Mg₂Nb₁₁Ga₃₉O₄ (No. 65) / DFT (r2SCAN) / unit cell volume: 1726 Å³ / number of formula units Z: 2
ZrSn₂S₄Se₂ (No. 8) / PBE+D3(BJ) / cell volume V (18 atoms): 417.6 Å³
MgFe₅V₆O₂₄ (No. 1) / r2SCAN+U / cell volume (Z = 1): 469.4 Å³
SrSnS₂F (No. 129) / PET-MAD-S 1.6 (machine-learned potential) / conventional cell volume (Z = 2): 215.3 Å³
Bi₂Sb₂SeTe₅ (No. 12) / DFT-LDA / cell volume V: 628.6 Å³ / number of formula units Z: 2
ScZnAl (No. 166) / DFT (PBE) / unit-cell volume (hexagonal axes, Z = 18): 949.3 Å³
NaSiBO4 (I-4) / DFT (r2SCAN) / unit cell volume (Z = 2): 149.7 Å³
Hg₂B (No. 164) / DFT-LDA / unit cell volume: 102.5 Å³ / number of atoms in the cell: 6